Calculated properties

Within rVV10, an isolated sheet of PbSnSe₂ (remark: doubtful) is found to have an E_vac − E_VBM of 5.66 eV.